Calculated properties

Q: What does DFT-r2SCAN give for cubic BiRh4Sb3Zr4 (P-43m)?
A: The unit cell volume (12 atoms) is 252.9 Å³.